First-principles data

AlCo2Si (#225) (-0.8% isotropic strain within the (110) plane) was studied in PBEsol+DMFT, where its electronic specific heat coefficient equals 21.176 mJ/(mol K²).

N2O4 (#14) was studied in r2SCAN+rVV10, where its phonon entropy at 50 K equals 19.8 J/(mol K), its phonon entropy at 100 K equals 50.4 J/(mol K), its phonon entropy at 200 K equals 96.6 J/(mol K), its phonon entropy at 298 K equals 130.8 J/(mol K), its phonon entropy at 600 K equals 204.6 J/(mol K) and its phonon entropy at 1000 K equals 270.0 J/(mol K).